BiNaO₂ (C2/c); PBEsol; lowest optical phonon at the zone centre (negative if imaginary): 74.62 cm⁻¹; mean lattice thermal conductivity at 300 K: 2.049 W/(m K); mean lattice thermal conductivity at 300 K with a single isotope of each element: 2.050 W/(m K)
ordered BaSn₂.₅Ge₀.₅ (I4mm); r2SCAN; shear modulus: 14.2 GPa; Young's modulus: 37.4 GPa; Poisson ratio: 0.32; density: 6.00 g/cm³; hydrostatic bulk modulus: 33.3 GPa; universal anisotropy index: 0.50
SrBa₂O₃ (P3̄m1); r2SCAN+rVV10; bulk modulus: 84 GPa
Al₃NiHf₂ (R3̄m); r2SCAN; states at Fermi level with spin-orbit coupling: 0.32 per eV per atom; cohesive energy with spin-orbit coupling: 5.15 eV/atom
La4NiAg (P21/m); r2SCAN; bulk modulus: 33 GPa
Ga₂Pd₂YBa(112̄0) surface (P3̄m1), 9.0 Å film; HISS (remark: doubtful: it includes the strain energy of another functional's geometry); surface energy: 0.94 J/m²
Lu₂O₂Te (P3̄m1); r2SCAN; volume: 17.8 Å³ per atom
IrZr₅ (C2/m); r2SCAN; elastic constant (C11): 184 GPa; elastic constant (C12): 88.3 GPa; elastic constant (C13): 64.2 GPa; elastic constant (C22): 159 GPa; elastic constant (C23): 76.6 GPa; elastic constant (C33): 155 GPa